We ran PBEsol on rock-salt PbSe [Fm-3m] (-2% uniaxial strain along [001]) and found that its calculated density is 8.504 g cm⁻³, its nearest-neighbor distance averaged over all atoms is 2.991 Å, its shortest center-to-vertex distance in the Pb coordination polyhedron is 2.991 Å, its longest Pb–X distance (X = first-shell neighbor) is 3.057 Å and its mean strain normal to the load axis is 0.155 %. In experiments on unstrained PbSe (rock salt, Fm-3m), the density is 8.3 g/cm³ (300 K).
We ran PBE on zinc-blende boron phosphide [F-43m] and found that its calculated density is 2.95 g cm⁻³, its E_hull (compound itself excluded from the hull) is -256 meV atom⁻¹ and its cohesive energy (E_coh) is 5.29 eV per atom. As measured, BP (F-43m) has a density of 2.97 g/cm³ (cubic) and a cohesive energy of 984 kJ/mol (heats of formation).
We ran PBEsol on CsCl-type AlIr (under biaxial strain of -0.5% in the (001) plane) and found that its calculated density is 13.69 g cm⁻³, its nearest-neighbor distance averaged over all atoms is 2.585 Å, its shortest center-to-vertex distance in the Ir coordination polyhedron is 2.585 Å, its longest Ir–X distance (X = first-shell neighbor) is 2.585 Å and its ε_⊥ (normal to the (001) plane) is 0.558 %. In the lab, unstrained AlIr (Pm-3m) shows a density of 13.709 g/cm³ (X-ray).
When YLiS2 [R-3m] is calculated with r2SCAN, the calculated density is 3.25 g cm⁻³, the E_hull (compound itself excluded from the hull) is -46 meV atom⁻¹ and the cohesive energy (E_coh) is 5.02 eV per atom.
When C5H4OS2 [P-1] is calculated with r2SCAN+D4, the calculated density is 1.60 g cm⁻³.
When C2H2N3Cl [Cmc21] is calculated with r2SCAN+D4, the calculated density is 1.62 g cm⁻³ and the E_hull (compound itself excluded from the hull) is 466 meV atom⁻¹.
When LiTaOsSn [F-43m] is calculated with r2SCAN, the calculated density is 13.07 g cm⁻³ and the cohesive energy (E_coh) is 5.57 eV per atom.
We ran r2SCAN on Y2CeAs3 [P-3m1] and found that its calculated density is 5.83 g cm⁻³, its E_hull (compound itself excluded from the hull) is 3 meV atom⁻¹, its cohesive energy (E_coh) is 5.26 eV per atom and its density of states at the Fermi level is 0.46 per eV per atom.
We ran r2SCAN+rVV10 on IrNaCs2F6 [R-3m] and found that its calculated density is 5.82 g cm⁻³, its E_hull (compound itself excluded from the hull) is 8 meV atom⁻¹ and its cohesive energy (E_coh) is 4.14 eV per atom.
We ran r2SCAN on Li4Ca3Si2N6 [C2/m] and found that its calculated density is 2.86 g cm⁻³, its E_hull (compound itself excluded from the hull) is 8 meV atom⁻¹ and its cohesive energy (E_coh) is 4.53 eV per atom.
We ran r2SCAN on rock-salt silver fluoride [Fm-3m] and found that its calculated density is 7.07 g cm⁻³ and its cohesive energy (E_coh) is 3.01 eV per atom. When AgF (Fm-3m) is measured, the density is 7.076 g/cm³ (rock salt (B1)) and the cohesive energy is 136 kcal/mol (six-coordinate structure).
We ran HSE06+D3 on tistarite (titanium(III) oxide) and found that its calculated density is 4.76 g cm⁻³. In the lab, it shows a density of 4.53 g/cm³ (298 K).